First-principles data

HSE06+SOC predicts that holes in BaCuAs in P-6m2 has a peak τ-scaled power factor σS²/τ at 300 K under the constraint abs(S) ≥ 100 μV K⁻¹ of 4.3 ×10¹⁰ W/(m K² s) and a peak τ-scaled power factor σS²/τ at 600 K under the constraint abs(S) ≥ 100 μV K⁻¹ of 16 ×10¹⁰ W/(m K² s).
SevenNet-l3i5 (machine-learned potential) predicts that Mo1 Nb2 Pt1 in Fm-3m, cubic (remark: without LO-TO splitting) has an ω_max(Γ) of 128 cm⁻¹.